First-principles data

When ZrV2Ru5B2 (space group P4/mbm) is calculated with r²SCAN, the formation energy is -0.34 eV per atom.